Task: estimate the r2SCAN result for a self-trapped electron in O6 Sc3 Y1 (No. 11) (remark: no self-trapped carrier was found).
Answer: trapping energy 0.00 eV